Simulation summary

According to PET-OMat-S (machine-learned potential), NaAsTe2 (space group R-3m) has a softest optical mode frequency at q = 0 (negative if unstable) of 73.98 cm-1. At the r2SCAN with HSE06 band edges level, interstitial H in CsSb(PO4)2 (space group P-3) (in the growth that favours it most) shows a formation energy at the VBM for charge state +1 of -2.09 eV and a formation energy at the VBM for charge state 0 of 1.65 eV. According to r²SCAN, Nb3Rh on Si(111) has an interface energy E_int of -0.34 J m-2. According to r2SCAN+U, rhombohedral BaCo₃(CO₃)₄ (space group R3) has a magnitude of e²qQ/h at the Co site of 95.0 MHz and a highest Co NQR frequency of 20.3 MHz. At the Hartree-Fock level, Na3Ag3Sb2 (space group R-3m) shows a lowest photon energy hν with α ≥ 10 μm⁻¹ of 5.827 eV, a spectral reflectance at 589 nm of 17.23 %, a RI at 589 nm of 2.420, an optical extinction coefficient at a wavelength of 589 nm of 0.000, a RI at 193 nm of 4.173 and an optical extinction coefficient at a wavelength of 193 nm of 0.898. According to r2SCAN with spin–orbit coupling, electrons in LaBiO3 (space group Pnma) has a Seebeck coefficient α for a doping density of 1e+18/cm³ at 900 K of -789 μV K⁻¹, a Seebeck coefficient α for a doping density of 1e+19/cm³ at 900 K of -591 μV K⁻¹, a Seebeck coefficient α for a doping density of 1e+20/cm³ at 900 K of -392 μV K⁻¹ and a Seebeck coefficient α for a doping density of 1e+21/cm³ at 900 K of -192 μV K⁻¹. According to HSE, hexagonal BaAgAs (space group P-6m2) has a computed band gap Eg of 0.51 eV. According to r2SCAN+D3(BJ), hexagonal CaZnOS (space group P6₃mc) has a softest optical mode frequency at q = 0 (negative if unstable) of 73.34 cm-1, a mean electronic dielectric constant ε∞ of 4.453, a static refractive index n(0) averaged over directions of 2.110 and a birefringence (ne − no) of -0.146. According to HSE, tetragonal Ni₂AuIn (space group I-4m2) has a computed band gap Eg of 0.00 eV. At the r2SCAN+rVV10 level, P63mc MgTe(11-20) on Pm-3m LaAlO3(100) shows a work per unit area to separate the interface into two free surfaces of 1.12 J m-2, a minimum distance across the interface d_min of 1.92 Å and an interface dipole (ID) of 3.18 eV. At the r²SCAN level, tetragonal Rh₂AgCu₃ (space group P4/mmm) (using the Rh₂AgZn₃ cell parameters) shows a D(E) averaged from about 0.2 eV below to about 0.2 eV above EF of 0.658 states/eV per atom, a spin polarisation near the Fermi level of -57.50 %, a largest on-site spin moment of 0.802 μ_B, a direction-averaged ωp of 5.075 eV, an intraband plasma energy for polarisation parallel to the basal plane of 5.220 eV and a Drude plasma energy ħω_p along the c axis of 4.772 eV. At the HSE level, orthorhombic Y₃ScGe₂C (space group Immm) shows a computed band gap Eg of 0.00 eV.